Calculated properties

r²SCAN run on Hf3Ru4Ge (Pmmm) finished: principal EFG component Vzz at the Ge site = 5.57 ×10²¹ V/m², quadrupole asymmetry parameter for germanium = 0.55, Ge NQCC (absolute value) = 26.4 MHz, highest-frequency Ge NQR line = 4.29 MHz
r²SCAN run on Fe₂Co₃Si (#65) finished: principal EFG component Vzz at the Fe site = -1.11 ×10²¹ V/m², quadrupole asymmetry parameter for iron = 0.46, principal EFG component Vzz at the Si site = 1.83 ×10²¹ V/m², quadrupole asymmetry parameter for silicon = 0.15
r²SCAN run on Hf₄MoIn₃ (#123) finished: principal EFG component Vzz at the Mo site = 14.7 ×10²¹ V/m², quadrupole asymmetry parameter for molybdenum = 0.00, Mo NQCC (absolute value) = 7.79 MHz, highest-frequency Mo NQR line = 2.34 MHz
r²SCAN run on Rb₂FeTe₃O₁₂ (#166) finished: principal EFG component Vzz at the Rb site = 1.11 ×10²¹ V/m², quadrupole asymmetry parameter for rubidium = 0.52, Rb NQCC (absolute value) = 3.59 MHz, highest-frequency Rb NQR line = 1.87 MHz, principal EFG component Vzz at the Fe site = 5.17 ×10²¹ V/m², quadrupole asymmetry parameter for iron = 0.26
r²SCAN run on RbV₃O₈ (#11) finished: principal EFG component Vzz at the Rb site = -4.85 ×10²¹ V/m², quadrupole asymmetry parameter for rubidium = 0.64, Rb NQCC (absolute value) = 15.7 MHz, highest-frequency Rb NQR line = 8.34 MHz
r2SCAN+rVV10 run on Y₅ZrSb₆ (#12) finished: principal EFG component Vzz at the Zr site = 0.29 ×10²¹ V/m², quadrupole asymmetry parameter for zirconium = 0.13, Zr NQCC (absolute value) = 1.22 MHz, highest-frequency Zr NQR line = 0.364 MHz
r2SCAN+rVV10 run on Sn₃TeS₂ (#71) finished: principal EFG component Vzz at the Te site = -8.33 ×10²¹ V/m², principal EFG component Vzz at the S site = 1.20 ×10²¹ V/m², S NQCC (absolute value) = 2.02 MHz, highest-frequency S NQR line = 1.01 MHz
r²SCAN run on ScCo₂BC (#63) finished: principal EFG component Vzz at the Sc site = 2.11 ×10²¹ V/m², quadrupole asymmetry parameter for scandium = 0.20, Sc NQCC (absolute value) = 11.2 MHz, highest-frequency Sc NQR line = 2.39 MHz, principal EFG component Vzz at the Co site = 5.30 ×10²¹ V/m², quadrupole asymmetry parameter for cobalt = 0.71
r²SCAN run on Ti₆Mn₅In (#71) finished: principal EFG component Vzz at the In site = 0.84 ×10²¹ V/m², quadrupole asymmetry parameter for indium = 0.30, In NQCC (absolute value) = 15.7 MHz, highest-frequency In NQR line = 2.60 MHz
r2SCAN+rVV10 run on NH4Eu(SO4)2 (P21/c) finished: principal EFG component Vzz at the N site = 0.40 ×10²¹ V/m², quadrupole asymmetry parameter for nitrogen = 0.76, N NQCC (absolute value) = 0.196 MHz, highest-frequency N NQR line = 0.184 MHz
r²SCAN run on CaNi2Ga2 (P4/nmm) finished: principal EFG component Vzz at the Ca site = 0.60 ×10²¹ V/m², quadrupole asymmetry parameter for calcium = 0.00, Ca NQCC (absolute value) = 0.592 MHz, highest-frequency Ca NQR line = 0.127 MHz
r²SCAN run on Mg₂PtAg (#123) finished: principal EFG component Vzz at the Mg site = 0.04 ×10²¹ V/m², principal EFG component Vzz at the Ag site = 2.09 ×10²¹ V/m², quadrupole asymmetry parameter for silver = 0.00
r²SCAN run on WCo₅ (#189) finished: principal EFG component Vzz at the W site = 7.73 ×10²¹ V/m², quadrupole asymmetry parameter for tungsten = 0.00
r2SCAN+rVV10 run on RbInThCl₆ (#163) finished: principal EFG component Vzz at the Rb site = 2.26 ×10²¹ V/m², quadrupole asymmetry parameter for rubidium = 0.00, Rb NQCC (absolute value) = 7.31 MHz, highest-frequency Rb NQR line = 3.65 MHz, principal EFG component Vzz at the In site = 2.82 ×10²¹ V/m², quadrupole asymmetry parameter for indium = 0.00
r²SCAN run on Hf2Au6Zn (C2/m) finished: principal EFG component Vzz at the Hf site = -7.20 ×10²¹ V/m², Hf NQCC (absolute value) = 587 MHz, highest-frequency Hf NQR line = 121 MHz, principal EFG component Vzz at the Zn site = 0.91 ×10²¹ V/m², quadrupole asymmetry parameter for zinc = 0.53
r²SCAN run on Ba₂RhIrZn₆ (#166) finished: principal EFG component Vzz at the Zn site = -13.4 ×10²¹ V/m², quadrupole asymmetry parameter for zinc = 0.11, Zn NQCC (absolute value) = 39.4 MHz, highest-frequency Zn NQR line = 11.8 MHz